Simulation summary

We ran CHGNet 0.3.0 (machine-learned potential) on Hg2STe (P4/mmm) (remark: doubtful: it relaxed to a cell whose proportions differ from the given one's by over 8%) and found that its volume of the conventional unit cell is 108.5 Å³, its number of formula units Z is 1 and its volume per atom is 27.12 Å³.